Calculated properties

DFT (r2SCAN) predicts that Na2MnUN4 [P2/m, No. 10] has a conduction-band effective mass along b of 0.88 m_0 and an a-axis electron effective mass of 2.3 m_0.
HSE06 with spin–orbit coupling predicts that p-type carriers in YAuO3 [Pbcm, No. 57] has a largest ratio of power factor to scattering time at 300 K of 18 ×10¹⁰ W/(m K² s), a largest ratio of power factor to scattering time at 600 K of 26 ×10¹⁰ W/(m K² s) and a largest ratio of power factor to scattering time at 900 K of 27 ×10¹⁰ W/(m K² s).
DFT (r2SCAN) predicts that Sc8Te4Se3S [R-3m, No. 166] has a PDOS(E_F) of scandium 3d orbitals per eV per atom of Sc of 0.77, a PDOS(E_F) of tellurium 5s orbitals per eV per atom of Te of 0.003, a PDOS(E_F) of tellurium 5p orbitals per eV per atom of Te of 0.047, a PDOS(E_F) of selenium 4p orbitals per eV per atom of Se of 0.024 and a PDOS(E_F) of sulfur 3p orbitals per eV per atom of S of 0.010.
r2SCAN+rVV10 gives La4N2Se3 [C2/c, No. 15] (at 600 kelvin) a phonon frequency below which 50% of the heat is carried for a grain size of 100 nm of 50 cm^-1 and a phonon frequency below which 90% of the heat is carried for a grain size of 100 nm of 170 cm^-1.
DFT (r2SCAN) predicts that BaV6Se8 [R-3, No. 148] has a calculated band-gap energy of 0.00 eV.
r2SCAN+rVV10 with HSE06 band edges predicts that Li in an interstitial position (Li_{i}) in rocksalt LaP (under the most favorable growth conditions for the defect) (remark: Its formation energy is below zero at every Fermi level, so either the crystal takes up this defect in bulk, or a competing phase that would limit it isn't listed) has a formation energy for E_F in the middle of the band gap of -0.33 eV.
DFT (r2SCAN) gives an Ag2ZnSiTe3S(11-1) slab [Cm, No. 8] a surface formation energy of 0.26 J/m^2.
hybrid DFT (HSE06) gives Fe3Am(BO3)4 [C2, No. 5] a max abs(m) in Am atomic spheres of 5.46 μB and a max abs(m) in Fe atomic spheres of 4.06 μB.
r2SCAN+rVV10 predicts that amorphous B–Si–Ti–O (19.8 at.% B, 11.4 at.% Si, 5.5 at.% Ti and 63.4 at.% O) (remark: a learned potential made the glass) has an isochoric specific heat capacity from harmonic phonons at 100 K of 0.298 J g⁻¹ K⁻¹, an isochoric specific heat capacity from harmonic phonons at 150 K of 0.446 J g⁻¹ K⁻¹, an isochoric specific heat capacity from harmonic phonons at 200 K of 0.574 J g⁻¹ K⁻¹, an isochoric specific heat capacity from harmonic phonons at 250 K of 0.685 J g⁻¹ K⁻¹, an isochoric specific heat capacity from harmonic phonons at 300 K of 0.780 J g⁻¹ K⁻¹ and an isochoric specific heat capacity from harmonic phonons at 400 K of 0.931 J g⁻¹ K⁻¹.
DFT (r2SCAN) gives Fr2AmO3 [Cmc2_1, No. 36] a calculated smallest valence-to-conduction band separation at the same k-point of 0.49 eV and a calculated E_gap with SO coupling of 0.31 eV.
DFT (r2SCAN) gives Sr2AuIn7 [P4mm, No. 99] an intraband plasma frequency of 4.38 eV, an RMS Fermi velocity of 9.21 ×10⁵ m/s, an interconnect figure of merit ρλ of 24.9 ×10⁻¹⁶ Ω m², a lowest Drude plasma frequency of 2.17 eV, a largest principal value of ω_p of 5.14 eV and a resistivity–mean free path product along the best axis of 18.5 ×10⁻¹⁶ Ω m².
HSE06 with spin–orbit coupling gives p-type carriers in Bi4TeS5 [C2/m, No. 12] a Seebeck coefficient α for a doping density of 1e+18/cm³ at 300 K of 482 μV K⁻¹, a Seebeck coefficient α for a doping density of 1e+19/cm³ at 300 K of 296 μV K⁻¹, a Seebeck coefficient α for a doping density of 1e+20/cm³ at 300 K of 143 μV K⁻¹ and a Seebeck coefficient α for a doping density of 1e+21/cm³ at 300 K of 35 μV K⁻¹.
DFT (r2SCAN) gives BaZn2(BO3)2 [P2_12_12_1, No. 19] a largest electro-optic tensor element r_ij of 1.74 pm/V, a largest product of the cubed refractive index and the Pockels coefficient of 9.18 pm/V and a max. EO figure of merit n³r/ε_r (ε_r parallel to the field) of 0.65 pm/V.
r2SCAN, intrinsic part, bands filled at 300 K predicts that InBi3 [R-3m, No. 166] has an unconventional spin Hall conductivity (r²SCAN, spin polarisation along the spin flow) of 28 ħ/e S/cm and a σ_SH (r2SCAN) of 161 ħ/e S/cm.
PET-OMAD-S (machine-learned potential) gives HgZnSn2P4 [I-4, No. 82] a lowest ω_opt(Γ) (< 0 if imaginary) of 54.38 cm^-1.
DFT (r2SCAN) gives Ag2CdGeTe2Se2 [C2, No. 5] (+0.75% equibiaxial strain in (100)) a lowest ω_opt(Γ) (< 0 if imaginary) of 28.29 cm^-1.
hybrid DFT (HSE06) predicts that CsRbK4Cl6 [C2/m, No. 12] (lattice fixed to that of CsRbK4Br6) has a nearest-neighbor distance averaged over all atoms of 3.362 Å and a ⟨d⟩ from the Cl site to its 6 NNs of 3.420 Å.
HSEsol predicts that CdCu2ZnO4 [P-42m] has a magnetization M of 0.25 μ_B/atom.
DFT (r2SCAN) gives U2Rh2In [P4/mbm, No. 127] a PDOS(E_F) of uranium 6d orbitals per eV per atom of U of 0.41, a PDOS(E_F) of uranium 5f orbitals per eV per atom of U of 1.40, a PDOS(E_F) of rhodium 4d orbitals per eV per atom of Rh of 0.25, a PDOS(E_F) of indium 5s orbitals per eV per atom of In of 0.037 and a PDOS(E_F) of indium 5p orbitals per eV per atom of In of 0.23.
HSE06 with spin–orbit coupling gives holes in BaSi(PO4)2 [C2/m] a largest ratio of power factor to scattering time at 300 K of 17 ×10¹⁰ W/(m K² s), a largest ratio of power factor to scattering time at 600 K of 28 ×10¹⁰ W/(m K² s) and a largest ratio of power factor to scattering time at 900 K of 34 ×10¹⁰ W/(m K² s).
DFT (r2SCAN) gives Ba2PuRuO6 [Fm-3m] a density of states at the Fermi level with spin-orbit coupling of 0.17 per eV per atom.
DFT (r2SCAN) gives Ag8Au2Sn [C2/m, No. 12] an EFG tensor eigenvalue V_zz for Sn of -3.61 ×10²¹ V/m² and a quadrupole asymmetry parameter for tin of 0.28.
DFT (r2SCAN) predicts that Zr3Ir2Si3 [Cmcm, No. 63] has a L* value of 74, a colour parameter a* of 1, a CIELAB b* of -1 and a C* value in CIELAB color space of 1.
r2SCAN+rVV10 gives Rb2CaCdSb2 [Ibam, No. 72] an EFG tensor eigenvalue V_zz for Rb of -2.19 ×10²¹ V/m², a quadrupole asymmetry parameter for rubidium of 0.54, a Rb quadrupolar coupling constant C_Q (absolute value) of 7.08 MHz, a highest nuclear quadrupole resonance frequency of rubidium of 3.71 MHz, an EFG tensor eigenvalue V_zz for Ca of 1.75 ×10²¹ V/m² and a quadrupole asymmetry parameter for calcium of 0.50.
r2SCAN+rVV10 gives amorphous Si–Zr–O–N (28.4 at.% Si, 8 at.% Zr, 45.2 at.% O and 18.4 at.% N) (remark: a learned potential made the glass) an isochoric specific heat capacity from harmonic phonons at 100 K of 0.203 J g⁻¹ K⁻¹, an isochoric specific heat capacity from harmonic phonons at 150 K of 0.332 J g⁻¹ K⁻¹, an isochoric specific heat capacity from harmonic phonons at 200 K of 0.442 J g⁻¹ K⁻¹, an isochoric specific heat capacity from harmonic phonons at 250 K of 0.534 J g⁻¹ K⁻¹, an isochoric specific heat capacity from harmonic phonons at 300 K of 0.610 J g⁻¹ K⁻¹ and an isochoric specific heat capacity from harmonic phonons at 400 K of 0.723 J g⁻¹ K⁻¹.
DFT (r2SCAN) gives YHfRh [Pnma, No. 62] a volume-normalised absorption cross-section of a small spherical particle in water over 400–700 nm of 14 μm²/μm³ and a volume-normalised absorption cross-section of a small spherical particle in water over 700–1350 nm of 6.6 μm²/μm³.
hybrid DFT (HSE06) predicts that BaAg2GeF8 [P2/m, No. 10] has a calculated smallest valence-to-conduction band separation at the same k-point of 3.83 eV and a calculated E_gap with SO coupling of 3.79 eV.
r2SCAN+rVV10 with HSE06 band edges predicts that H vacancy in Cd(CH4N2S)2(SCN)2·2H2O [P-1] (site 2i at 0.07 0.38 0.34, in equilibrium with the phases into which the crystal would decompose) (remark: further charges may be stable) has a formation energy (charge +1, Fermi level at VBM) of 1.66 eV, a formation energy (charge 0, Fermi level at VBM) of 2.08 eV and a formation energy (charge -1, Fermi level at VBM) of 3.54 eV.
DFT (r2SCAN) gives Mn3Co4Ge [I4/mmm, No. 139] an interband ε_2 at 3 eV of 27 and an interband ε_2 at 5 eV of 7.3.
strained cells' stresses (r2SCAN) gives chalcopyrite CdGeP2 [I-42d, No. 122] (temperature: 600, bands: hse06, carriers: electrons, doping: 19) a longitudinal elastic modulus (AMSET input) of 126 GPa.
r2SCAN with spin–orbit coupling predicts that p-type carriers in Ca6Si2O [Fm-3m, No. 225] (remark: The undoped crystal's own electrons and holes change the coefficient by 10 μV/K or more up to 10¹⁹ per cm³ at 600 K and up to 10²⁰ at 900 K, and the second set's often at heavier doping and lower temperature too. Those values, of which some even have their sign reversed, hang on the gap, and on giving electrons and holes the same relaxation time. r2SCAN usually makes a gap too narrow. HSE06 gives these bands a gap of 0.73 eV) has a largest ratio of power factor to scattering time at 300 K of 29 ×10¹⁰ W/(m K² s), a largest ratio of power factor to scattering time at 600 K of 36 ×10¹⁰ W/(m K² s) and a largest ratio of power factor to scattering time at 900 K of 40 ×10¹⁰ W/(m K² s).
r2SCAN+rVV10 predicts that SrSb2F12 [P-1, No. 2] has an EFG tensor eigenvalue V_zz for Sr of -2.74 ×10²¹ V/m², a quadrupole asymmetry parameter for strontium of 0.50, a Sr quadrupolar coupling constant C_Q (absolute value) of 20.2 MHz, a highest nuclear quadrupole resonance frequency of strontium of 3.30 MHz, an EFG tensor eigenvalue V_zz for Sb of 3.56 ×10²¹ V/m² and a quadrupole asymmetry parameter for antimony of 0.61.